Formula; Symmetry; Functional; Unit cell volume [Å³]; Number of atoms in the cell
Al; Im-3m; GGA-PBEsol; 33.18; 2